First-principles data

r2SCAN+U predicts that MgFe2Al2GeV2O12 [R3] has a volume of the conventional unit cell (hexagonal axes) of 579.6 Å³ and a number of formula units Z of 3.
r2SCAN predicts that NaGeH3 [P21/m] has a volume of the conventional unit cell (Z = 2) of 138.4 Å³.
HSE06+D3 gives CIF3 [Cmc21] a volume of the conventional unit cell of 429.8 Å³ and a number of atoms in the cell of 20.
r2SCAN+rVV10 gives orthorhombic potassium trichlorostannate [Pnma] a volume of the conventional unit cell (20 atoms) of 594.0 Å³.
r2SCAN predicts that cubic holmium oxyfluoride [P-43m] has a volume of the conventional unit cell (12 atoms) of 155.6 Å³.
vdW-DF-C09 gives monoclinic Tl₄HClBr₂ [P2/m] a volume of the conventional unit cell of 244.6 Å³ and a number of atoms in the cell of 8.
r2SCANh gives tetragonal ordered Ga₀.₅Al₀.₅Sb₀.₇₅As₀.₂₅ [P-4m2] a volume of the conventional unit cell of 217.6 Å³, a number of atoms in the cell of 8 and a volume per atom of 27.20 Å³.
PBEsol gives triclinic WFeMo₈ [P-1] (remark: not the ground state) a volume of the conventional unit cell of 150.1 Å³ and a number of formula units Z of 1.
PET-OMat-S (machine-learned potential) predicts that orthorhombic lanthanum ferrite [Imma] has a volume of the conventional unit cell (Z = 4) of 250.5 Å³.
PBE gives monoclinic TiHfB₂ [P2₁/m] a volume of the conventional unit cell of 95.52 Å³ and a number of formula units Z of 2.
PET-MAD-S 1.6 (machine-learned potential) predicts that orthorhombic ZnLi [Cmmm] has a volume of the conventional unit cell of 170.9 Å³ and a number of formula units Z of 6.
r2SCAN gives orthorhombic Al₂Na₃As₃ [Pmmn] a volume of the conventional unit cell of 355.7 Å³ and a number of formula units Z of 2.